Formula; Symmetry; Functional; Result
GdNbSiN₄; No. 9; r²SCAN; cell volume per atom 14.7 Å^3/atom
VWO₄; No. 33; r2SCAN+U; "3d-projected electron count per V site in the occupied bands 3.1; vanadium 3d band centre (filled states only, valence band top at zero) -3.03 eV; 5d-projected electron count per W site in the occupied bands 3.2; tungsten 5d band centre (filled states only, valence band top at zero) -5.61 eV; 2p-projected electron count per O site in the occupied bands 4.9; oxygen 2p band centre (filled states only, valence band top at zero) -5.24 eV"